{"formula": "Ca3PClBr2", "sg": "P4/mmm, tetragonal", "xc": "PBEsol", "unit cell volume (7 atoms) [Å³]": 190.0}
{"formula": "Sn11ReO24", "sg": "Pmmm, orthorhombic", "xc": "r2SCAN", "unit cell volume (36 atoms) [Å³]": 433.4}